Computed values

[DFT-r2SCAN] Sr3Sc2O6 in I4/mmm, neutral Sr vacancy, site 4e at 0 0 0.18, Sr-rich: formation energy = 7.5 eV
[DFT-HSE06] NiCu7 in I4/mmm: density of states within about 0.2 eV of the Fermi level = 0.238 states/eV per atom
[DFT-r2SCAN] SrSn(PO4)2 in C2/c, temperature: 300 K: cubic forces at classical thermal displacements percent of harmonic = 13, four phonon percent of heat carrying phonons scattering = 11, tunnelling percent of conductivity = 12
[r2SCAN + spin-orbit coupling] ordered Mg0.25Zn0.75Se in I-42m, mobile holes (h⁺): Seebeck coefficient at 300 K (doping 1e+18 per cm³) = 524 μV/K, Seebeck coefficient at 300 K (doping 1e+19 per cm³) = 328 μV/K, Seebeck coefficient at 300 K (doping 1e+20 per cm³) = 150 μV/K, Seebeck coefficient at 300 K (doping 1e+21 per cm³) = 51 μV/K
[r2SCAN with HSE06 band edges] HgPbP14 in Pnma, carbon incorporated on the phosphorus sublattice (CP), 4c lattice site at (0.09, 0.25, 0.39) in reduced coordinates (remark: further charges may be stable): emission width at 300 K (electron capture at charge 0) = 0.29 eV
[r2SCAN shifted to the HSE06 gap] Li8NpS6 in R-3: onset of direct absorption at 1 per μm = 3.09 eV, calculated onset above band gap = 0.13 eV, onset of direct absorption at 10 per μm = 3.91 eV, direct absorption at 589 nm = 0.00 per μm, efficiency of an ideal solar cell 0.5 μm thick by direct absorption = 2.5 %
[r2SCAN+rVV10 shifted to the HSE06 gap] C6H10FNO4 in P-1: onset of direct absorption at 1 per μm = 6.21 eV, calculated onset above band gap = 0.04 eV, onset of direct absorption at 10 per μm = 6.29 eV, direct absorption at 589 nm = 0.00 per μm, efficiency of an ideal solar cell 0.5 μm thick by direct absorption = 0.0 %
[r2SCAN+rVV10 with HSE06 band edges] Re(10-11) (P6_3/mmc)/ZnGeP2(110) (I-42d) contact (remark: this method failed a lab check: a barrier's change between two metals on one substrate): electron barrier = 0.967 eV, hole barrier = 0.900 eV
[DFT-PBEsol] FeGa2Si in P6_3/mmc (remark: doubtful: the cell is unstable against strain in DFT): elastic constant C11 = 172.7 GPa, elastic constant C12 = 213.1 GPa, elastic constant C13 = 67.50 GPa, elastic constant C33 = 230.3 GPa, elastic constant C44 = 36.53 GPa
[B3LYP] CsKAuP in P2_1/m, external pressure of 1 GPa: calculated band gap = 1.8 eV
[DFT-r2SCAN] trigonal chromic sulfide: shear modulus = 55.1 GPa, Young's modulus = 132 GPa, Poisson ratio = 0.20, density = 3.85 g/cm³, hydrostatic bulk modulus = 74.0 GPa, universal anisotropy index = 0.11 [experiment: density 3.87 g/cm³ (hexagonal)]
[r2SCAN and r2SCAN+rVV10] CuAuAl2Te4 in I-4: static dielectric constant = 11